First-principles data

Compound & Symmetry & Functional & Remark & Result \\
\hline
rubidium indium molybdenum oxide (RbInMo$_{2}$O$_{8}$) & P-3m1 & r2SCAN & - & magnetic moment 0.00 μB/formula unit \\
Sr$_{2}$MnSi$_{2}$O$_{8}$ & P4bm & PBE+U & another spin order may be lower & total magnetic moment 3.00 μB per formula unit \\
GdZnAlGe2 & P3m1 & r2SCAN+rVV10 & the magnetic order is undecided & net magnetic moment 0.00 μB/formula unit \\
FeAsO$_{4}$ & I4$_{1}$md & r2SCAN+U & - & total spin moment 0.00 μB per formula unit \\
lutetium copper sulfide (LuCuS$_{2}$) & C2/m & r2SCAN+rVV10 & - & total spin moment 0.00 μB per formula unit \\
potassium sodium cobalt oxide (KNa$_{4}$CoO$_{4}$) & Pmn2$_{1}$ & PBE+U & - & total magnetic moment 0.00 μB per formula unit \\
ScHCl2 & Immm & r2SCAN+rVV10 & - & net magnetic moment 0.00 μB/formula unit \\
CoMnNiS4 & Imma & WC & another spin order may be lower & net moment 2.36 μB/formula unit \\